With r2SCAN+rVV10 with HSE06 band edges, we obtain for Cmc21 Ge2ON2(110) on 4H SiC(11-20) a VBO (Ge<sub>2</sub>ON<sub>2</sub> relative to SiC) of -2.12 eV and a CBO (Ge<sub>2</sub>ON<sub>2</sub> relative to SiC) of -0.803 eV. Calculations on electrons in HgCd2SeS2 (Cmc21) with HSE06 with spin–orbit coupling yield a thermopower at 600 K for a doping level of 1e+18 cm⁻³ of -318 uV/K, a thermopower at 600 K for a doping level of 1e+19 cm⁻³ of -142 uV/K and a thermopower at 600 K for a doping level of 1e+20 cm⁻³ of -44 uV/K. With PBE+U, we obtain for ErMnO<sub>3</sub> (P6<sub>3</sub>cm) a formation energy of -3.09 eV/atom. Calculations on PbS (P6<sub>3</sub>/m) with r2SCAN+rVV10 shifted to the HSE06 gap yield an ordinary-ray index of refraction at a wavelength of 589 nm of 3.73 and a RI at 589 nm (along c) of 4.06. When PbS (Fm-3m) is measured, the refractive index is 3.91. When PbS (rock salt, Fm-3m) is measured, the refractive index is 4.1 (300 K). With HSE06, we obtain for Bi<sub>2</sub>Mg<sub>4</sub>O<sub>9</sub> (P-3c1) an average volume per atom of 11.4 Å³/atom. With r2SCAN+U+rVV10 shifted to the HSE06 gap, we obtain for C<sub>12</sub>H<sub>22</sub>Cl<sub>2</sub>CoN<sub>2</sub>O<sub>12</sub> (P-1) a refractive index n at 41° from [010] (λ = 589 nm) of 1.49, a refractive index at 589 nm in a direction 34° from the a axis of 1.74 and a principal refractive index at 589 nm (axis inclined 24° to c) of 1.87. With r2SCAN+rVV10, we obtain for cubic perovskite CsCaBr<sub>3</sub> an energy above the hull (EAH) of 0.0 meV atom⁻¹, a cohesive energy of 3.74 eV/atom and a mass density of 3.79 g/cc. In the lab, CsCaBr3 (Pm-3m) shows a density of 3.72 g/cm³ (Eu2+-doped). With r²SCAN, we obtain for HfCo<sub>4</sub>Sn (F-43m) a magnetic polarization J of 0.85 T and a P(E<sub>F</sub>) of -97 %. Calculations on Hf<sub>2</sub>CSn MAX phase with SevenNet-0 (machine-learned potential) yield an average volume per atom of 17.5 Å³/atom. With r2SCAN+rVV10, we obtain for C<sub>28</sub>H<sub>32</sub>N<sub>6</sub> (P-1) a bulk elastic modulus of 11 GPa. With HSE06+BSE, we obtain for H<sub>6</sub>SeSBr<sub>2</sub> (R3m) ((0001)-plane biaxial strain: +1%, cell clamped out of plane) a binding energy of the first direct exciton of 0.778 eV, a lowest bright exciton energy of 4.807 eV and an index of refraction n at a wavelength of 589 nm accounting for electron-hole attraction of 2.236. With r2SCAN+rVV10, we obtain for Ge<sub>12</sub>Se<sub>39</sub>Te<sub>49</sub> glass (remark: a learned potential made the glass) a ρ of 5.008 g/cc, an elastic modulus of 16.417 GPa, a mean number of nearest neighbours of 2.317, a mean bond length of 2.578 Å and a formation energy per atom of 0.003 eV/atom.